Computed values

CoPd2Pt in P2/m, no. 10 was studied in PET-OMat-S (machine-learned potential), where its unit cell volume equals 57.82 Å³ and its number of atoms in the cell equals 4.
Si6C3Sn2Ge in Cm, no. 8 was studied in MACE-MPA-0 (machine-learned potential), where its unit cell volume (24 atoms) equals 415.4 Å³.
PbBiF7 in P21, no. 4 was studied in DFT-r2SCAN, where its unit cell volume (Z = 2) equals 296.1 Å³.
Within DFT-r2SCAN, La2Al2S in C2/m is found to have a unit cell volume (Z = 2) of 257.8 Å³.
Within BEEF-vdW, Hf4InGeN2 in P-6m2, no. 187 is found to have a unit cell volume (8 atoms) of 129.7 Å³ and a volume per atom of 16.21 Å³.
Within MACE-MPA-0 (machine-learned potential), strontium hafnium oxide in R-3c, no. 167 is found to have a unit cell volume (hexagonal axes) of 418.6 Å³, a number of formula units Z of 6 and a volume per atom of 13.95 Å³.
MgPo in F-43m was studied in DFT-r2SCAN, where its unit cell volume equals 295.0 Å³ and its number of atoms in the cell equals 8.
InGa3BNP4 in Cm, no. 8 was studied in PET-MAD-S 1.6 (machine-learned potential), where its unit cell volume (Z = 2) equals 346.5 Å³ and its volume per atom equals 17.33 Å³.
Within r2SCAN+rVV10, RbTl3Ce2S6 in C2/m, no. 12 is found to have a unit cell volume (Z = 2) of 682.8 Å³.
Ce6InO12 in P-3m1, no. 164 was studied in DFT-r2SCAN, where its unit cell volume equals 275.5 Å³ and its number of atoms in the cell equals 19.
Within SevenNet-l3i5 (machine-learned potential), LaCuTa2O7 in I-4m2 is found to have a unit cell volume of 300.1 Å³ and a number of atoms in the cell of 22.
Within DFT-PBEsol, Cu2Sc4AsPSe4 in C222, no. 21 is found to have a unit cell volume (24 atoms) of 585.8 Å³.
Within DFT-PBEsol, Sn3Si2 in Imm2 is found to have a unit cell volume (20 atoms) of 566.2 Å³.
Within N12, MgTiGa6 in P4/mmm, no. 123 is found to have a unit cell volume (Z = 1) of 127.6 Å³.
Within DFT-r2SCAN, Lu2Cd in P63/mmc, no. 194 is found to have a unit cell volume of 154.1 Å³ and a number of formula units Z of 2.
Within DFT-r2SCAN, Al5P2As3 in Cm, no. 8 is found to have a unit cell volume of 438.2 Å³ and a number of formula units Z of 2.
Ag3FeCl6 in C2/m, no. 12 was studied in r2SCAN+rVV10, where its unit cell volume (20 atoms) equals 438.8 Å³.
YMnC in P42/mmc, no. 131 was studied in DFT-r2SCAN (remark: not the ground state), where its unit cell volume (Z = 2) equals 99.31 Å³.
Within DFT-r2SCAN, Pt2Ag3Au3 in Pmmm, no. 47 is found to have a unit cell volume (8 atoms) of 134.6 Å³.
Nb2W2S3Se5 in P3m1, no. 156 was studied in PBE+D3(BJ), where its unit cell volume equals 234.4 Å³ and its number of formula units Z equals 1.
Hg2Zn3STe4 in R3m, no. 160 was studied in DFT-r2SCAN, where its unit cell volume (hexagonal axes) equals 880.0 Å³ and its number of formula units Z equals 3.
In5Al3P4Sb4 in R3m, no. 160 was studied in PET-OMat-S+D3(BJ) (machine-learned potential), where its unit cell volume (hexagonal axes) equals 1337 Å³ and its number of formula units Z equals 3.
Within r2SCAN+U, gallium(III) fluoride in P6322, no. 182 is found to have a unit cell volume of 86.72 Å³ and a number of atoms in the cell of 8.
Within DFT-r2SCAN, ScHfIr2 in P4/mmm is found to have a unit cell volume of 68.25 Å³ and a number of formula units Z of 1.